DFT results

Formula & Space group & Functional & Remark & Result \\
\hline
BeZn2S3 & Imm2, orthorhombic & TM & doubtful: the cell isn't fully relaxed & unit cell volume (12 atoms) 209.7 Å³; volume per atom 17.48 Å³ \\
cesium antimony bromide (Cs3Sb2Br9) & P-3m1, trigonal & optB88-vdW & - & unit cell volume 521.1 Å³; number of formula units Z 1; volume per atom 37.22 Å³ \\